HSE06 hybrid DFT run on Cs2YScTe4 [P-3m1] finished: unit-cell volume = 301.9 Å³, number of formula units Z = 1
HSE06+D3(BJ) run on HgVO3 [P-1] finished: unit cell volume (Z = 2) = 142.7 Å³
PET-MAD-S 1.6 (machine-learned potential) run on CdAu4 [R-3m] finished: cell volume V (hexagonal axes) = 273.2 Å³, number of formula units Z = 3
r²SCAN+U run on RhMnTeO6 [P-31c] finished: unit cell volume (Z = 2) = 204.1 Å³
HSE06 hybrid DFT run on SrH4O2Br2 [C2/m] finished: unit-cell volume (Z = 2) = 390.7 Å³, volume per atom = 21.70 Å³
vdW-DF2 run on SnBePSb [Cc] finished: unit cell volume = 412.9 Å³, number of formula units Z = 4, volume per atom = 25.81 Å³
r2SCAN meta-GGA run on SnCdNaKS4 [C2] finished: conventional cell volume = 427.2 Å³, number of atoms in the cell = 16, volume per atom = 26.70 Å³
r²SCAN+D4 run on S2OCl6 [P1] finished: unit cell volume (9 atoms) = 258.9 Å³
r2SCAN meta-GGA run on AuCu7 [P-6m2] finished: cell volume V = 98.86 Å³, number of formula units Z = 1, volume per atom = 12.36 Å³
PET-OMat-S (machine-learned potential) run on V5Ge [Cmmm] finished: volume of the unit cell (12 atoms) = 162.6 Å³, volume per atom = 13.55 Å³
r²SCAN+rVV10 run on B2TeS2 [P1] finished: unit cell volume (Z = 12) = 1153 Å³
DFT-LDA run on Al2Ga2InSb4As [Cm] finished: unit cell volume = 557.9 Å³, number of formula units Z = 2
MACE-MPA-0 (machine-learned potential) run on Ca2CuO3 [Immm] finished: volume of the conventional unit cell = 154.9 Å³, number of atoms in the cell = 12
DFT (PBE) run on NbTaC2 [P-6m2] finished: unit cell volume = 52.82 Å³, number of formula units Z = 1, volume per atom = 13.21 Å³
r2SCAN meta-GGA run on In2Co [I4/mcm] (remark: doubtful) finished: conventional cell volume (12 atoms) = 230.7 Å³
r²SCAN+D3(BJ) run on Bi4S2TeSeCl4 [Cm] finished: volume of the conventional unit cell = 714.0 Å³, number of formula units Z = 2
r²SCAN+rVV10 run on Ta2AcO6 [Pmma] finished: unit cell volume = 255.2 Å³, number of formula units Z = 2
r²SCAN+rVV10 run on HgAuCs [Cmcm] finished: cell volume = 423.7 Å³, number of formula units Z = 4
DFT-LDA run on AuIn2 [Fm-3m] finished: volume of the conventional unit cell (Z = 4) = 269.7 Å³
r2SCAN meta-GGA run on PdFe2MgO6 [R3] finished: unit cell volume (hexagonal axes) = 307.8 Å³, number of formula units Z = 3
DFT (PBE) run on manganese selenide [I-4m2] finished: unit cell volume = 97.86 Å³, number of formula units Z = 2
r2SCAN meta-GGA run on InTl2CsF6 [R-3m] finished: unit cell volume (hexagonal axes, 30 atoms) = 698.4 Å³
r2SCAN meta-GGA run on NiHf4Si [I422] finished: cell volume (12 atoms) = 218.9 Å³
SevenNet-0 (machine-learned potential) run on VGaCs4Cl12 [R-3m] finished: unit-cell volume (hexagonal axes) = 1762 Å³, number of formula units Z = 3, volume per atom = 32.63 Å³
r2SCAN meta-GGA run on Zr5Sb4 [P6_3/mcm] finished: cell volume V = 400.5 Å³, number of formula units Z = 2, volume per atom = 22.25 Å³
GFN1-xTB (tight binding) run on GeSi7C2 [P1] finished: unit cell volume = 175.6 Å³, number of atoms in the cell = 10
r2SCAN meta-GGA run on TcZr6ThPb8O24 [R3] finished: unit cell volume (hexagonal axes, 120 atoms) = 1739 Å³
DFT-LDA run on Ag3K3Sb2 [R-3m] finished: unit cell volume (hexagonal axes) = 670.4 Å³, number of atoms in the cell = 24, volume per atom = 27.93 Å³
CHGNet 0.3.0 (machine-learned potential) run on ErAuSn [F-43m] finished: cell volume = 301.4 Å³, number of formula units Z = 4
DFT (PBE) run on CuAu-ordered AlGaAs2 [P-4m2] finished: unit cell volume = 95.16 Å³, number of formula units Z = 1
MACE-MPA-0 (machine-learned potential) run on Nb5N6 [P63/mcm] finished: conventional cell volume = 248.7 Å³, number of formula units Z = 2
vdW-DF2 run on CdMgSe2 [R3m] finished: unit-cell volume (hexagonal axes) = 719.6 Å³, number of formula units Z = 6